[rev-vdW-DF2] LaGeI (P-3m1): DOS near EF (about ±0.4 eV) = 0.325 states/eV per atom
[DFT (PBEsol)] orthorhombic NbW2Mo9 (No. 71), +1.5% (010) biaxial strain: DOS near EF (about ±0.4 eV) = 0.589 states/eV per atom, mean biaxial stress (tension positive) = 6.599 GPa
[OFR2] hexagonal Ta3W2N5 (No. 187): DOS near EF (about ±0.4 eV) = 0.366 states/eV per atom
[HSEsol] tetragonal Ti8GaC4 (No. 87), Zr substituting for Ti (site 2 of 2), doped with 6.25% zirconium: DOS near EF (about ±0.4 eV) = 0.393 states/eV per atom
[WC] tetragonal LaIrPdSb2 (No. 129): DOS near EF (about ±0.4 eV) = 0.445 states/eV per atom
[r²SCAN+SOC] monoclinic Ba2SrCu3O6 (No. 12) (remark: doubtful: the average over energy may be far from the value at the Fermi level itself, and can even change the other way): DOS near EF (about ±0.4 eV) = 0.199 states/eV per atom
[HSE06 hybrid DFT] Zr4Mo4Si3Ge (Pm): DOS near EF (about ±0.4 eV) = 0.349 states/eV per atom
[HISS] monoclinic Ag4In3Sn3 (No. 13), constrained to the Ni4In3Sn3 lattice: DOS near EF (about ±0.4 eV) = 0.236 states/eV per atom
[r²SCAN+rVV10] NbMo3 (Fm-3m), Mn substituting for Mo (next to 8 Mo), 8.33% Mn (remark: doubtful): DOS near EF (about ±0.4 eV) = 0.495 states/eV per atom
[rVV10] cubic carbon dioxide (No. 225), pressurized to 6 GPa: DOS near EF (about ±0.4 eV) = 0.730 states/eV per atom, enthalpy with the Cmce phase taken as zero = 3330 meV per atom
[DFT-LDA] monoclinic Au6In3Sb2 (No. 14): DOS near EF (about ±0.4 eV) = 0.329 states/eV per atom
[r2SCAN meta-GGA] B20 PtAl (No. 198), Cu substituting for Pt, substituted fraction x = 1/16: DOS near EF (about ±0.4 eV) = 0.117 states/eV per atom